Within DFT-r2SCAN, the (100) surface of InAlN2 (space group Pna21) is found to have a surface electron affinity E_ea calculated with a semilocal XC functional of 3.80 eV and a surface semilocal ionization energy of 5.84 eV.
A (010)-oriented surface of orthorhombic Ge2Ta2O7 (space group Cmc21) was studied in DFT-r2SCAN (remark: about 1.0 eV more on a face of like energy; the crystal distorts in a learned potential), where its surface electron affinity E_ea calculated with a semilocal XC functional equals 3.12 eV and its surface semilocal ionization energy equals 5.48 eV.
Within DFT-r2SCAN, a (110)-oriented surface of orthorhombic Gd2ZrO5 (space group Cmcm) (remark: about 0.5 eV less on a face of like energy) is found to have a surface electron affinity E_ea calculated with a semilocal XC functional of 1.55 eV and a surface semilocal ionization energy of 5.84 eV.
Within r2SCAN+rVV10, a (001)-oriented surface of tetragonal HoClF2 (space group P42/mnm) (remark: 4f levels left out) is found to have a surface electron affinity E_ea calculated with a semilocal XC functional of 3.27 eV and a surface semilocal ionization energy of 9.57 eV.
Within r2SCAN+rVV10, a (110)-oriented surface of cubic Cd3BeTe4 (space group P-43m) is found to have a surface electron affinity E_ea calculated with a semilocal XC functional of 3.84 eV and a surface semilocal ionization energy of 5.54 eV.
Within r2SCAN+rVV10, a (110)-oriented surface of orthorhombic Ca5In2Sb6 (space group Pbam) (remark: about 1.0 eV more on a face of like energy) is found to have a surface electron affinity E_ea calculated with a semilocal XC functional of 3.13 eV and a surface semilocal ionization energy of 3.45 eV.
A (100)-oriented surface of orthorhombic BaSrPb2O6 (space group Pmc21) was studied in r2SCAN+rVV10 (remark: from the mean of two faces 2.2 eV apart; about 1.6 eV more on a face of like energy; a learned potential puts a cut that couldn't be used 0.10 J/m² lower), where its surface electron affinity E_ea calculated with a semilocal XC functional equals 4.28 eV and its surface semilocal ionization energy equals 5.09 eV.
The (010) surface of HgCd2Te3 (space group Cc) was studied in r2SCAN+rVV10, where its surface electron affinity E_ea calculated with a semilocal XC functional equals 4.79 eV and its surface semilocal ionization energy equals 5.40 eV.
A (110)-oriented surface of monoclinic YMoN3 (space group C2/c) was studied in r2SCAN+rVV10 (remark: about 0.5 eV more on a face of like energy), where its surface electron affinity E_ea calculated with a semilocal XC functional equals 3.53 eV and its surface semilocal ionization energy equals 5.87 eV.